Computed values

crystal	symmetry	case	method	remark	result
Ca2FeO2F2	I4/mmm	-	HSE06	without LO-TO splitting	highest optical phonon frequency at Γ 586 cm-1
Sr2Mg2Sb2Te	R-3m	-	r2SCAN+rVV10	-	net magnetization 0.00 Bohr magnetons per atom
fcc Ag (110)/orthorhombic InVO4 (001) stack, fit 2	-	-	r2SCAN+rVV10	this method failed a lab check: work of separation	W_sep 1.45 J m⁻²
CuZr2O5	P21	-	r²SCAN	-	calculated bandgap energy 0.64 eV
Y3Cu2Ga3	Cmcm, #63	-	r²SCAN	-	Y 4d partial density of states at the Fermi level per eV per Y atom 0.68; Cu 3d partial density of states at the Fermi level per eV per Cu atom 0.11; Ga 4s partial density of states at the Fermi level per eV per Ga atom 0.024; Ga 4p partial density of states at the Fermi level per eV per Ga atom 0.52
Ba4Ca2SnGeTe8	C2/m, #12	+1.5% shear strain between [001] and [010]	GLLB-SC	-	calculated bandgap energy 2.62 eV
non-crystalline silicon yttrium oxide (Y/(Si+Y) = 0.22)	-	-	HSE06	a learned potential made the glass	calculated electronic band gap taking tail states into account 5.801 eV
inverse spinel magnesium indium sulfide	Imma, #74	-	HSE06	in the model cell's axes, which needn't be the real crystal's	elastic stiffness coefficient c11 129 GPa; elastic stiffness coefficient c12 37.9 GPa; elastic stiffness coefficient c13 64.2 GPa; elastic stiffness coefficient c33 98.0 GPa; elastic stiffness coefficient c44 42.0 GPa; elastic stiffness coefficient c66 16.8 GPa